DFT results

With DFT (r2SCAN), we obtain for rhombohedral aluminum vanadium oxide Al3VO7 (space group R3) a net magnetization of 0.00 μB/atom.
With DFT (r2SCAN), we obtain for orthorhombic yttrium gold telluride Y7Au2Te2 (space group Imm2) a net magnetization of 0.15 μB/atom.
With DFT (r2SCAN), we obtain for ZrSiO4 (space group Cmcm) a net magnetization of 0.00 μB/atom.
Calculations on rutile VO2 (space group P42/mnm) (at p = 5 GPa) with DFT (r2SCAN) yield a net magnetization of 0.33 μB/atom.
With r2SCAN+rVV10, we obtain for monoclinic Na(BF4)2 (space group C2/m) a net magnetization of 0.09 μB/atom.
Calculations on tetragonal RbNaSmNbO5 (space group P4/nmm) with DFT (r2SCAN) (remark: 4f moments left out) yield a net magnetization of 0.00 μB/atom.
Calculations on the (10-10) surface of Fe3Sn (space group P63/mmc) (4.6 Å film) with hybrid DFT (HSE06) yield a net magnetization of 2.12 μB/atom.
Calculations on hexagonal Nb-Ni-Al compound Nb2Ni3Al (space group P63/mmc) with DFT (r2SCAN) yield a net magnetization of 0.42 μB/atom.
With DFT-PBEsol, we obtain for monoclinic vanadium sulfide V5S8 (space group C2/m) ((100) biaxial strain, ε_∥ = +1.5%, ε_⊥ = 0) a net magnetization of 0.12 μB/atom.
With DFT (r2SCAN), we obtain for ScBO3 (space group P21/c) a net magnetization of 0.00 μB/atom.
Calculations on monoclinic Ca2CoTeO6 (space group P21/c) with r2SCAN+U yield a net magnetization of 0.00 μB/atom.
Calculations on triclinic InBS3 (space group P-1) with r2SCAN+rVV10 yield a net magnetization of 0.00 μB/atom.
Calculations on V2BC (space group Cmcm) with DFT (r2SCAN) yield a net magnetization of 0.00 μB/atom.
With DFT (r2SCAN), we obtain for tetragonal Sr-La-Mg compound SrLa14Mg (space group P4/mmm) a net magnetization of 0.03 μB/atom.
With DFT (r2SCAN), we obtain for trigonal strontium lanthanum iron oxide Sr2LaFe3O9 (space group P-3m1) a net magnetization of 0.80 μB/atom.
Calculations on orthorhombic Mn-Ni-Zn compound MnNiZn (space group Imm2) with DFT (r2SCAN) yield a net magnetization of 1.44 μB/atom.
Calculations on chiolite-type K5V3F14 with r2SCAN+U (remark: the magnetic order is undecided) yield a net magnetization of 0.00 μB/atom. In the lab, it shows a saturation moment per atom of 0.0977 μB (chiolite type).
Calculations on monoclinic rubidium neptunium selenide Rb3NpSe4 (space group P2/c) with r2SCAN+rVV10 yield a net magnetization of 0.00 μB/atom.
With DFT-PBEsol, we obtain for Ru2IrCo3Ni2 (space group Pmmm) (-1.5% biaxial strain in the (001) plane) a net magnetization of 0.66 μB/atom.
Calculations on tetragonal europium copper silicide EuCu2Si2(100) surface (space group I4/mmm) (d_slab = 4.0 Å) with LDA (VWN) yield a net magnetization of 1.40 μB/atom.
With DFT (r2SCAN), we obtain for BaUPO2 (space group Cmcm) a net magnetization of 0.00 μB/atom.
With DFT (r2SCAN), we obtain for W3Mo4Cr (space group P4/mmm) a net magnetization of 0.03 μB/atom.
With DFT (r2SCAN), we obtain for cubic spinel Zn2GeO4 (space group Fd-3m) a net magnetization of 0.00 μB/atom.
Calculations on orthorhombic Ti-Ir-Pt compound Ti2IrPt (space group Cmmm) with DFT (r2SCAN) yield a net magnetization of 0.00 μB/atom.